DFT results

1. monoclinic WMo$_{4}$S$_{10}$ (Cm, no. 8), two-dimensional crystal, 1L: r²SCAN+D3(BJ) calculated band gap 1.78 eV [lab value: Mo0.8W0.2S2 (alloy): optical gap 1.82 eV (direct, exfoliated monolayer, photoluminescence gap)]